Formula  Symmetry  Case  Method  Remark  Result  experiment
triclinic TlSi₃BO₈  P1̄, #2  -  r²SCAN  -  hole effective mass at 13° from the normal to the ac plane 3.4 m0; effective hole mass 13° away from the [11̄1] direction 4.8 m0  -
tetragonal Hf₂CoPdCu₂Al₂  P4̄m2, #115  -  r²SCAN  -  magnetic moment 0.0 Bohr magnetons per atom  -
tetragonal CoPtSi₄  P4/mmm, #123  pressure: 9 GPa  LDA  -  density of states within about 0.2 eV of the Fermi energy 0.200 states/eV per atom  -
monoclinic Rb₂SrNpTe₄  P2/m, #10  -  r2SCAN+rVV10  -  magnetic moment 0.0 Bohr magnetons per atom  -
monoclinic ZrO₂  P2₁/c, #14  -  r2SCAN+D4  -  bulk modulus B 180 GPa  bulk modulus 210 GPa (ZrO2 type, 7-coordinated)
hexagonal TmNiIn  P6̄2m, #189  -  r²SCAN  -  imaginary part of the interband dielectric function at 3 eV 15; imaginary part of the interband dielectric function at 5 eV 6.5  -
cubic AgPF₆  Fm3̄m, #225  -  r²SCAN  -  effective mass of electrons 0.65 m0  -
triclinic MgCrP₂O₇  P1̄, #2  -  r2SCAN+U  -  magnetic moment 0.0 Bohr magnetons per atom  -
monoclinic Ca₂BN  C2/m, #12  -  r2SCAN+rVV10  -  small-sphere absorption in water over the 400–700 nm range 41 μm²/μm³; small-sphere absorption in water over the 700–1350 nm range 13 μm²/μm³  -
hexagonal Zr(101̄0) contact on hexagonal MnTe(101̄2)  -  -  r2SCAN+rVV10 with HSE06 band edges  this method failed a lab check: a barrier's change between two metals on one substrate  Schottky barrier to the conduction band 0.514 eV; Schottky barrier to the valence band 0.551 eV  -
triclinic Rb₂Sb₂Te₃S  P1, #1  -  r2SCAN+rVV10  -  E_form -0.6 eV per atom  -
orthorhombic GaAlB₂P₄  Amm2, #38  in the GaAlB₂As₄ lattice  r²SCAN  -  average nearest-neighbor distance 2.217 angstrom; average distance from the P site to its 4 nearest neighbors 2.278 angstrom  -
orthorhombic Cs₂AgCdCl₅  Cmc2₁, #36  -  r2SCAN+rVV10  -  convex hull distance ΔE_hull 48 meV/atom; cohesive energy 3.07 eV per atom; crystallographic density D_x 3.97 g/cm3  -
cubic ZrMoMn₄  F4̄3m, #216  -  r²SCAN  -  small-sphere absorption in water over the 400–700 nm range 11 μm²/μm³; small-sphere absorption in water over the 700–1350 nm range 3.8 μm²/μm³  -
tetragonal GaAl₂N₃  I4/mmm, #139  (001)-plane biaxial strain: +0.8%  r²SCAN  -  strain energy per atom 1.442 meV/atom; average in-plane normal stress (+ tensile, − compressive) 3.487 GPa  -
La2ScMg  Imm2  -  r²SCAN  -  atomic volume 31 Å3/atom  -
cubic ScNbMo₄  F4̄3m, #216  -  r²SCAN  -  number of electrons in occupied 3d states per Sc atom 1.7; centroid of the occupied Sc 3d PDOS (E_F = 0) -1.60 eV; number of electrons in occupied 4d states per Nb atom 4.1; centroid of the occupied Nb 4d PDOS (E_F = 0) -1.64 eV; number of electrons in occupied 4d states per Mo atom 5.3; centroid of the occupied Mo 4d PDOS (E_F = 0) -2.36 eV  -
hexagonal Ti₂P  P6̄2m, #189  -  r²SCAN  -  bare Drude plasma energy 2.24 eV; lowest principal unscreened plasma frequency 2.01 eV; lowest volume plasmon energy E_p 19.62 eV; LSPR quality factor −ε′/ε″ (λ = 633 nm) 0.36; solar absorptance of an opaque sample 41 %; T_vis of a 10 nm film 27 %  -
GeAsSe  C2/m  I on Se's site  r2SCAN+rVV10 with HSE06 band edges  further charges may be stable  ZPL position for hole capture by a center of charge 0 0.68 eV; Franck–Condon relaxation energy on hole trapping by the 0 charge state 0.15 eV; ⟨ħω⟩ (h⁺ capture, initial q = 0) 21 meV; lower limit of the Huang-Rhys parameter for hole capture at q = 0 6.9; classical NMP hole-capture barrier (initial charge state 0) 0.47 eV; E_em (radiative h⁺ capture, initial charge 0) 0.53 eV  -
rhombohedral YPdPtZn  R3m, #160  -  r²SCAN  -  electronic density of states N(E_F) with SO coupling 0.42 per eV per atom  -
orthorhombic Rb₃PO₄  Pnma, #62  (100) facet, top layer O, then 2 Rb, from the bulk band edges  r²SCAN  -  VBM depth below vacuum 5.1 eV  -
tetragonal Ba₂CuTeO₆  I4/mmm, #139  -  r2SCAN and HSE06  -  static dielectric constant 17  -
rhombohedral CaPb₂As₂  R3̄m, #166  -  r2SCAN+rVV10  -  partial DOS of Ca 3d states at E_F per eV and Ca atom 0.002; partial DOS of Pb 6s states at E_F per eV and Pb atom 0.005; partial DOS of Pb 6p states at E_F per eV and Pb atom 0.017; partial DOS of As 4s states at E_F per eV and As atom 0.003; partial DOS of As 4p states at E_F per eV and As atom 0.014  -
monoclinic K₃NaTh₂O₆  C2/c, #15  temp. 300 K  r²SCAN  -  heat-carrier mean free path (median) 16 nm; median phonon group velocity (heat-carrying modes) 2.3 km s⁻¹; median lifetime of heat-carrying phonons 6.3 ps  -
rhombohedral AlSiSe  R3̄m, #166  -  r2SCAN+rVV10  -  convex hull distance ΔE_hull 0.0 meV/atom; cohesive energy 4.33 eV per atom; crystallographic density D_x 3.17 g/cm3  -
monoclinic RbK₂Cu₂Cl₆  C2/m, #12  -  r2SCAN+U+rVV10  -  plasma energy 0.94 eV; v_F,rms 1.57 ×10⁵ m/s; product of resistivity and mean free path 88.2 ×10⁻¹⁶ Ω m²; minimum plasma energy ħω_p 0.06 eV; maximum plasma frequency 1.63 eV; ρλ product along the best axis 29.7 ×10⁻¹⁶ Ω m²  -
Zr6Pd7Al16  Fm-3m  u: 2.0, j: 0.7, double counting: fixed, bands: pbesol, kelvin: 600  PBEsol+DMFT at 600 K with U = 2 eV, J = 0.7 eV and a fixed double counting  -  share of the density of states projected onto magnetic ions at the poorer gap edge in dynamical mean-field theory (0 if there is no gap or a wide band sets it) 0.00 %  -
trigonal BaSr₂S₃  P3̄m1, #164  -  r2SCAN+rVV10  -  1D u_rms(Ba) at 298 K 0.094 angstrom; 1D u_rms(Sr) at 298 K 0.093 angstrom; 1D u_rms(S) at 298 K 0.096 angstrom  -
orthorhombic Mg₂InGa₅  Pbam, #55  -  r²SCAN  -  calculated band-gap energy 0.0 eV  -
rhombohedral Mg₂Ir₃Sn  R3̄m, #166  -  r²SCAN  -  N(E_F) 0.61 per eV per atom  -
MoAs2  P-6m2  on the lattice of CrAs2  SCAN  -  density of states within about 0.2 eV of the Fermi energy 0.077 states/eV per atom  -
trigonal IrGe₄(0001) contact on rhombohedral CrCl₃(0001)  -  -  r2SCAN+rVV10 with HSE06 band edges  this method failed a lab check: a barrier's change between two metals on one substrate  Schottky barrier to the conduction band 0.65 eV; Schottky barrier to the valence band 3.26 eV  -